First-principles data

r²SCAN with spin–orbit coupling predicts that K2ThTe3O12 (Pnma) has a r2SCAN gap with SOC of 2.62 eV.
r²SCAN+rVV10 with HSE06 band edges gives Fm-3m NaCl(100) on I-42d AgGaSe2(110) an Ev(NaCl) - Ev(AgGaSe2) of -2.29 eV and an Ec(NaCl) - Ec(AgGaSe2) of 3.01 eV.
r²SCAN+U gives NaNiZr2F11 (C2/m) a largest spin magnetic moment in an atom-centered sphere of 1.77 Bohr magnetons.
r²SCAN with HSE06 band edges predicts that a P_As center in Ta4Co5As5 (I-4) (8g (0.09, 0.21, 0.75)) has a trap level Et − Ev (2+/1+) of 0.14 eV, a trap depth Ec − Et (2+/1+) of 1.74 eV, a trap level Et − Ev (1+/0) of 0.73 eV and a trap depth Ec − Et (1+/0) of 1.15 eV.
r²SCAN+rVV10 gives CuAuSn2Se4 (Fmm2) a Vzz(Cu) of -1.11 ×10²¹ V/m², a magnitude of the Cu quadrupole coupling constant of 5.92 MHz, a maximum copper nuclear quadrupole resonance (NQR) frequency of 3.14 MHz, a Vzz(Sn) of -4.54 ×10²¹ V/m² and an asymmetry parameter of the electric field gradient at Sn of 0.23.
r²SCAN predicts that tetragonal scheelite bismuth vanadate (I41/a) has a hydrogenic acceptor binding energy of 6.3 meV, an orbit radius of an acceptor-bound hole in the hydrogenic model of 14.8 angstrom, a shallow-donor binding energy in the hydrogenic effective-mass approximation of 6.6 meV, a donor Bohr radius of 13.8 angstrom and an effective static dielectric constant seen by a point charge of 74.0.
r²SCAN gives Fe5Al6 (Immm) a chroma C* of 6, a CIE L* of 76, an a* of 2, a CIE b* of 6, a lowest principal plasma energy of 1.48 eV and an intermediate-to-maximum principal plasma frequency ratio of 0.73.
r²SCAN predicts that LiGeNbO5 (Pnma) has an E_f of -2.42 eV/atom.
r²SCAN+rVV10 predicts that Tl3Ca2NpSe6 (C2/m) has a Vzz(Ca) of 0.59 ×10²¹ V/m², an asymmetry parameter of the electric field gradient at Ca of 0.46, a magnitude of the Ca quadrupole coupling constant of 0.586 MHz and a maximum calcium nuclear quadrupole resonance (NQR) frequency of 0.123 MHz.
r²SCAN+rVV10 with HSE06 band edges gives an O_S center in niobium trisulfide (P21/c) (Wyck. 4e, frac. coords [0.38, 0.16, 0.59]) a PL FWHM (300 K, electron capture, initial charge +1) of 0.30 eV.
r²SCAN predicts that Zr3Al4C6 (R-3m) (absolute temperature 300 K) has a median velocity of phonons carrying heat along the worst-conducting direction of 2.9 km s⁻¹ and a κ-weighted median phonon lifetime for transport along the least conductive direction of 19 ps.
r²SCAN predicts that La2Mg3Cu2 (C2/m) has a compression modulus of 49 GPa.
r²SCAN predicts that Pt7Sn3 (C2/m) has a bare Drude plasma energy of 2.46 eV, a smallest eigenvalue of the unscreened plasma frequency tensor of 2.13 eV, a lowest-energy plasmon of 18.40 eV, a solar absorptance of an opaque sample of 41 %, a luminous transmittance of a 10 nm thick film of 15 % and a spectral width of the indefinite-permittivity range of 0.00 eV.
rev-vdW-DF2 gives molybdenum mononitride (P63/mmc) a N(E) within ~0.2 eV of EF of 0.387 states/eV per atom.
PET-OMat-S (machine-learned potential) predicts that PtPd6Cu (P4/mmm) has an isotropic shear modulus μ (Hill approximation) of 45.22 GPa, a polycrystalline Young's modulus (Hill) of 124.7 GPa, an elastic modulus C11 of 203.1 GPa, an elastic modulus C12 of 163.5 GPa, an elastic modulus C13 of 153.6 GPa and an elastic modulus C33 of 200.1 GPa.
r²SCAN predicts that GdCuS2 (P21/c) (absolute temperature 300 K) has an upper cut-off frequency enclosing 50% of the integrated spectral thermal conductivity κ(ω) of 38 cm⁻¹ and an upper cut-off frequency enclosing 90% of the integrated spectral thermal conductivity κ(ω) of 103 cm⁻¹.
r²SCAN with HSE06 band edges gives a Mg_Ca center in anhydrite (calcium sulfate) (at the allowed chemical potentials that minimize its formation energy) a formation energy E_f of the defect with charge 0 for a Fermi level at the top of the valence band of 0.73 eV, a formation energy E_f of the defect with charge -1 for a Fermi level at the top of the valence band of 7.89 eV and a formation energy E_f of the defect with charge -2 for a Fermi level at the top of the valence band of 13.29 eV.
r²SCAN shifted to the HSE06 gap predicts that fergusonite holmium niobate (remark: 4f levels left out) has a direct optical absorption onset E_onset at 1 μm⁻¹ of 5.40 eV, a theoretical absorption onset relative to the band gap of 0.16 eV, a direct optical absorption onset E_onset at 10 μm⁻¹ of 5.68 eV, an absorption coefficient at 589 nm from direct transitions of 0.00 per μm and an ideal PCE at 0.5 μm absorber thickness (direct transitions only) of 0.0 %.
HSE gives WMnCoGa (I4/mmm) a polycrystalline transverse sound velocity of 2.737 km s⁻¹ and a ΘD (elastic) of 395.2 K.
GGA-PBEsol predicts that Ca2As3PN8 (P1) (remark: doubtful) has a harmonic average of the effective mass of holes over crystal directions of 1.386 m₀.
r²SCAN predicts that a statistically disordered mixed crystal of BAs0.892P0.108 (F-43m) has an energy of mixing of 4.2 meV/atom, an enthalpic interaction parameter of 0.088 eV per shared site, a calculated density of 5.00 g/cm³ and a departure of the cell volume from Vegard's law (positive if larger) of 0.0 %.
r²SCAN predicts that NbSiAs (P4/nmm) has a plasma energy ħω_p of 2.1 eV, a r.m.s. band velocity at the Fermi level of 0.44 ×10⁶ m/s, an Allen–Dynes logarithmically averaged phonon energy of 20 meV, an Allen–Dynes root-mean-square phonon frequency ω2 of 25 meV, an electron-phonon coupling constant λ times mean square phonon energy of 100 meV² and a λ-weighted median phonon energy of 20 meV.
r²SCAN gives Ca2Ag3Au4 (Fmmm) a spectral width of the indefinite-permittivity range of 0.00 eV and a mean interband ε″ (800–2500 nm) of 44.
r²SCAN with HSE06 band edges predicts that F on S's site in Li2CdSiS4 (Pmn21) (site 4b at 0.22 0.83 0.88) has a trap level Et − Ev (1+/1-) of 2.65 eV and a trap depth Ec − Et (1+/1-) of 1.21 eV.